Computed values

Crystal & Space group & Functional & Spin-wave bandwidth [meV] \\
\hline
Sc₄Mg₃Zn & No. 123 & r²SCAN & 212 \\
V₆Si₅ & No. 72 & r²SCAN & 170 \\
LaIn₂ & No. 74 & r²SCAN & 309 \\
Cu3CoS4 & P-43m & r²SCAN & 69 \\
Ni3RhS6 & R3 & r²SCAN & 492 \\